First-principles data

TiPt3Sb5 (P21/c, no. 14) | r2SCAN+rVV10 | unit-cell volume (Z = 8): 1555 Å³
Cd2C2O3SI4 (P1, no. 1) | r²SCAN | unit-cell volume (Z = 1): 367.0 Å³